First-principles data

Li4Cr3NiO8 (R-3m, no. 166)
functional: PBEsol
remark: not the ground state
cell volume V (hexagonal axes): 409.9 Å³
number of formula units Z: 3
volume per atom: 8.539 Å³

ScHf2TaC4 (P2/m)
functional: BEEF-vdW
cell volume V: 97.00 Å³
number of formula units Z: 1

Zr4N (P-3m1, no. 164)
functional: r2SCAN
cell volume V: 95.90 Å³
number of atoms in the cell: 5

Ge2RuI6 (R-3, no. 148)
functional: r2SCAN+rVV10
cell volume V (hexagonal axes): 901.0 Å³
number of atoms in the cell: 27

In2Se (P-3m1, no. 164)
functional: r2SCAN
cell volume V (Z = 1): 82.87 Å³

Nb2TeSe3 (P-6m2, no. 187)
functional: r2SCAN+rVV10
cell volume V: 285.4 Å³
number of formula units Z: 2

CoPd3 (P63/mmc)
functional: r2SCAN+rVV10
cell volume V (8 atoms): 111.8 Å³

B20 RuGe
functional: r2SCAN
cell volume V: 114.4 Å³
number of formula units Z: 4